Simulation summary

compound, symmetry, functional, remark, net magnetic moment [μB/formula unit]
trigonal GaAsO3, "P-31c, #163", r²SCAN+rVV10, -, 0.00
Tb2CdTe4, Fd-3m, r²SCAN+rVV10, 4f moments left out, 0.00
davemaoite (CaSiO3), "Pm-3m, #221", r²SCAN+rVV10, -, 0.00
tetragonal Ni2PtCoFe2, "P4mm, #99", optB88-vdW, another spin order may be lower, 8.56
tetragonal AgTi2, "I4/mmm, #139", r²SCAN, -, 0.00
monoclinic Be2ZnKCsTe4, "C2/m, #12", r²SCAN+rVV10, -, 0.00
tetragonal Al8Fe4Sc, "I4/mmm, #139", r²SCAN, -, 6.66
Na2VMnH6, Fm-3m, r²SCAN, -, 0.00
triclinic Ti4O7, "P1, #1", r²SCAN+U, -, 0.00
K2MnRh2S6, C2/m, r²SCAN, -, 0.00
cubic Th3Ce, "Pm-3m, #221", PBE, -, 0.00
tetragonal KPO2F2, "P-4, #81", r²SCAN, -, 0.00
orthorhombic In2RhLa, "Cmcm, #63", r²SCAN, -, 0.00
Mn2Fe6N9H, R3m, r²SCAN, -, 0.00
rhombohedral NdH2Br, "R-3m, #166", r²SCAN+rVV10, 4f moments left out, 0.00
hexagonal Ni2Pd, "P63/mmc, #194", WC, another spin order may be lower, 1.51
Co3Ni, Pm-3m, HISS, doubtful: the cell isn't fully relaxed, 6.77
monoclinic Al2Ca3Ge3O12, "C2, #5", r²SCAN, -, 0.00
cubic BiCrSrBaSe6, "F-43m, #216", WC, another spin order may be lower, 2.56
hexagonal CeBaN2, "P63/mmc, #194", r²SCAN, -, 0.00
tetragonal Mn2NaSbS, "P4mm, #99", r²SCAN, -, 0.00
monoclinic TaFeO4, "P21/c, #14", PBE, -, 0.00
monoclinic InCdAgS3, "Cm, #8", r²SCAN+rVV10, -, 0.00
monoclinic IrRu5V6, "P2/m, #10", r²SCAN, -, 0.00
rhombohedral Y2Li3AsP2, "R-3m, #166", r²SCAN, -, 0.00
tetragonal Nb2TaMgO3, "P4/mmm, #123", r²SCAN, -, 0.00
chalcopyrite CuGaTe2, I-42d, r²SCAN+rVV10, -, 0.00
trigonal V3K2RbO8, "P-3m1, #164", r²SCAN, -, 0.00
cubic Pb2La6C, "Fm-3m, #225", r²SCAN, -, 0.00
K2SnSe3, P-1, HSE06, -, 0.00
orthorhombic ScLiSe2, "Imma, #74", r²SCAN+D4, -, 0.00
cubic SnS, "P213, #198", r²SCAN, -, 0.00